DFT results

- HgNi6O7 (01-13) surface in P-3m1: r2SCAN+U (remark: may be polar) specific surface energy 1.3 J/m²
- W2NI8 in P-1: r2SCAN+U+rVV10 product of resistivity and electron mean free path along the least favourable axis 231 ×10⁻¹⁶ Ω m², current spin polarization 98 %